crystal & space group & functional & mixing energy relative to Ga$_{3}$AlN$_{2}$P$_{2}$ and In$_{3}$AlN$_{2}$P$_{2}$ in the R3m structure [meV/atom] \\
\hline
InGa$_{2}$AlN$_{2}$P$_{2}$ & Pm, #6 & PBEsol & -34.71 \\